DFT results

According to r²SCAN, Na2CaGe6O14 [C2] has a hole mass parallel to the c-axis of 3.5 m₀ and a hole eff. mass (b direction) of 4.3 m₀. According to r2SCAN+U, Cr3O5 [P-1] has a modulus of rigidity of 77 GPa and a Young's modulus of elasticity of 199 GPa. At the GGA-PBEsol level, InAs [Pa-3] shows an empirically estimated Vickers hardness of 4.019 GPa, a longitudinal acoustic velocity (polycrystalline average) of 3.838 km s⁻¹, a v_t (polycrystal) of 2.080 km s⁻¹ and a θ_D^el of 234.4 K. When InAs (F-43m) is measured, the Knoop hardness is 380 kgf/mm² (25 g load, orientation-dependent), the longitudinal speed of sound is 4.2 km/s, the transverse speed of sound is 2.35 km/s and the Debye temperature is 262 K. At the r2SCAN+U level, brownmillerite-type Sr2MnGaO5 (at 600 K) shows a phonon thermal conductivity along the a axis of 1.8 W/m·K, a lattice thermal conductivity along the b axis of 2.1 W/m·K and a lattice thermal conductivity along [001] of 2.4 W/m·K. At the SevenNet-0 (machine-learned potential) level, InCu2Sn4 [R-3m] (on the lattice of AgCu2Sn4) shows a lowest zone-center optical phonon frequency (negative if imaginary) of 41.90 cm-1. According to r²SCAN, VIr4Ga3 [I4/mmm] has a local magnetic moment on V of 0.20 μB. At the r2SCAN with HSE06 band edges level, Br on the S site (Br(S)) in AgAlP2S6 [Fdd2] (site 16b at 0.02 0.24 0.5, in the growth that favours it most) (remark: further charges may be stable) shows a defect formation energy at the valence band maximum (q = +1) of 0.00 eV, a defect formation energy at the valence band maximum (q = 0) of 1.77 eV and a defect formation energy at the valence band maximum (q = -1) of 3.45 eV. According to r2SCAN+rVV10 with HSE06 band edges, N on Se's site in Ba2YAlSe5 [P-1] (site 2i at 0.21 0.41 0.93, in the growth that favours it most) (remark: further charges may be stable) has a defect formation energy at the valence band maximum (q = +1) of 2.79 eV and a defect formation energy at the valence band maximum (q = -1) of 4.18 eV. At the r2SCAN+rVV10 level, C16H12BrFO2S [P-1] shows a C 2p electron count per atom (filled states) of 2.7, an occupied C 2p band centre relative to the VBM of -4.88 eV, a H 1s electron count per atom (filled states) of 0.7, an occupied H 1s band centre relative to the VBM of -5.46 eV, an O 2p electron count per atom (filled states) of 4.4 and an occupied O 2p band centre relative to the VBM of -4.06 eV. At the r2SCAN+U level, CaLaFeTiO6 [Pc] (at 600 K) shows a κ_L of 2.2 W/m·K, a κ_L (isotopically pure) of 2.2 W/m·K, a lattice thermal conductivity κ_L for 100 nm grains of 2.0 W/m·K, a lattice thermal diffusivity of 0.68 mm²/s, a volumetric heat capacity at constant volume of 3.31 MJ/(m³ K) and a heat-capacity-weighted anharmonic phonon linewidth as a percentage of frequency of 7.0. According to r2SCAN + SOC, TlGeIO6 [P312] has a bandgap (r2SCAN, SOC included) of 2.24 eV. At the r²SCAN level, YAuZn [P63/mmc] shows an Y-site V_zz of -1.83 ×10²¹ V/m², a (V_xx − V_yy)/V_zz at the Y site of 0.00, a Zn-site V_zz of 11.4 ×10²¹ V/m², a (V_xx − V_yy)/V_zz at the Zn site of 0.00, a magnitude of C_Q(Zn) of 33.7 MHz and a highest Zn NQR frequency of 10.1 MHz. At the r²SCAN level, Zr3Ru2In [P4/mmm] shows a Ru-site V_zz of 3.50 ×10²¹ V/m², a (V_xx − V_yy)/V_zz at the Ru site of 0.00, a magnitude of C_Q(Ru) of 39.0 MHz, a highest Ru NQR frequency of 11.7 MHz, an In-site V_zz of -5.67 ×10²¹ V/m² and a (V_xx − V_yy)/V_zz at the In site of 0.00. According to r²SCAN, KSr2AtO6 [R-3] has a d_NN(At–O) of 1.99 Å, a d_NN(Sr–O) of 2.49 Å and a d_NN(K–O) of 2.60 Å. At the HSE06 + SOC level, As2P [C2/m] shows a thermopower of the undoped material at 900 K assuming DOS-proportional scattering of -398 μV/K. According to r²SCAN, Ti4In2BN [P-3m1] has an elastic constant C11 of 251 GPa, an elastic constant C12 of 85.3 GPa, an elastic constant C13 of 60.0 GPa, an elastic constant C33 of 250 GPa, an elastic constant C44 of 88.1 GPa and an elastic constant C14 of -0.5 GPa. According to r²SCAN, Y2Mg3Ag2 [C2/m] has an average QTAIM atomic volume of Y of 19.7 Å^3, an average QTAIM atomic volume of Mg of 12.2 Å^3 and an average QTAIM atomic volume of Ag of 42.8 Å^3. At the HSE06+D3 level, C3H9ClSi [P21/m] (at 0.5 GPa) shows a calculated energy gap of 7.38 eV. At the r²SCAN level, CeMgAg [P-62m] shows a Mg-site V_zz of -0.22 ×10²¹ V/m², a (V_xx − V_yy)/V_zz at the Mg site of 0.55, a magnitude of C_Q(Mg) of 1.06 MHz and a highest Mg NQR frequency of 0.302 MHz. According to TM, neutral antisite Bi on the Rh sublattice (Bi(Rh)) in Ti4RhBi2 [C2/c] (28-atom cell) has an electronic DOS in a window of about ±0.4 eV centered on the Fermi energy of 1.100 states/eV per atom. According to r²SCAN, CoNiZn2 [P4/mmm] has an electronic DOS in a window of about ±0.2 eV centered on the Fermi energy of 0.574 states/eV per atom, an average band velocity magnitude at E_F of 3.191 10⁵ m/s, a Drude plasma energy ħω_p averaged over directions of 4.506 eV, a free-carrier plasma energy in the ab plane of 4.646 eV, a Drude ħω_p (c-axis component) of 4.211 eV and a ρ × λ (directional average) of 11.94 10⁻¹⁶ Ω m². According to r²SCAN, Ca2Ni3RhSb4 [P-4m2] has a Ca-site V_zz of -0.35 ×10²¹ V/m², a (V_xx − V_yy)/V_zz at the Ca site of 0.66, a magnitude of C_Q(Ca) of 0.340 MHz, a highest Ca NQR frequency of 0.070 MHz, a Rh-site V_zz of -0.31 ×10²¹ V/m² and a (V_xx − V_yy)/V_zz at the Rh site of 0.00. According to r²SCAN, ZrTa4Mo5 [P4/mmm] has a volume of 17.0 Å³ per atom. At the HSE level, antisite Mg on the Ag sublattice (Mg(Ag)) in Ag2MgSiS4 [I-4] (site 2a at 0 0 0) shows a (0/1+) CTL above the VBM of 2.87 eV and a (0/1+) CTL below the CBM of 0.06 eV.